## BAl3P3As (space group Pm)
DFT (LDA) results
bulk modulus B0: 94 GPa

## tetragonal InYOSe2 (space group P4/nmm, No. 129)
MACE-MPA-0 (machine-learned potential) results
bulk modulus B0: 67 GPa

## rhombohedral InPd8B (space group R-3, No. 148)
DFT-r2SCAN results
bulk modulus B0: 168 GPa

## tetragonal InPdMg2 (space group P4/mmm, No. 123)
DFT-PBEsol results
bulk modulus B0: 75 GPa